DFT results

HSE06 + spin-orbit coupling gives electrons in the conduction band of O6ScTaZr [P42nm, tetragonal] a 300 K Seebeck coefficient when doped to 1e+18 carriers per cubic centimeter of -684 uV/K, a 300 K Seebeck coefficient when doped to 1e+19 carriers per cubic centimeter of -486 uV/K, a 300 K Seebeck coefficient when doped to 1e+20 carriers per cubic centimeter of -291 uV/K and a 300 K Seebeck coefficient when doped to 1e+21 carriers per cubic centimeter of -117 uV/K. r2SCAN shifted to the HSE06 gap + spin-orbit coupling predicts that Tl2PbThS4 [P2/m] has a theoretical excess of the optical onset over the energy gap of 0.48 eV, an E_onset (direct absorption, α = 10/μm) of 2.72 eV, an absorption coefficient at 589 nm from direct transitions of 3.0 per μm and an ideal PCE at 0.5 μm absorber thickness (direct transitions only) of 17.5 %. r2SCAN+rVV10 gives CrCuP2Se6 [C2, monoclinic] (remark: At 298 K the displacement of Cu is too large for harmonic theory to hold) a r.m.s. amplitude of vibration of phosphorus parallel to the a axis at 298 K of 0.089 Å, an rms vibrational amplitude of P in the b direction at 298 K of 0.093 Å, a u_rms,∥c(P, 298 K) of 0.120 Å, a r.m.s. amplitude of vibration of selenium parallel to the a axis at 298 K of 0.107 Å, an rms vibrational amplitude of Se in the b direction at 298 K of 0.107 Å and a u_rms,∥c(Se, 298 K) of 0.133 Å. r2SCAN + spin-orbit coupling predicts that CrMnFeGa [I-4m2] has an orbital moment μ_L of Fe for spins parallel to the c axis of 0.046 μ_B and an orbital moment per Fe atom (M ∥ a) of 0.046 μ_B. GGA-PBEsol predicts that a neutral missing Ni atom in Al4MnNi2 [R-3m, rhombohedral] (calculated in a cell of 28 atoms) has an average DOS within approximately ±0.4 eV of the Fermi level of 0.575 states/eV per atom, a spin polarisation in the vicinity of the Fermi level of -49.18 %, a net magnetic moment of the simulation cell (spin only) of 6.643 μ_B and a maximum atom-resolved spin moment of 2.152 μ_B. r²SCAN gives Al4LaPt2Si [P4/nmm, tetragonal] a nearest-neighbour Pt–Si distance of 2.41 Å, a nearest-neighbour Pt–Al distance of 2.55 Å and a nearest-neighbour La–Si distance of 3.23 Å. r²SCAN gives Ag5SbZn [P4/mmm, tetragonal] a width of the hyperbolic region of 0.00 eV and an average interband contribution to Im(ε) in the 800–2500 nm range of 39. r2SCAN+U gives NiMnTaO6 [P42nm] an average QTAIM charge of Ni of 1.52 e, an average QTAIM charge of Mn of 2.06 e, an average QTAIM charge of Ta of 3.04 e and an average QTAIM charge of O of -1.10 e.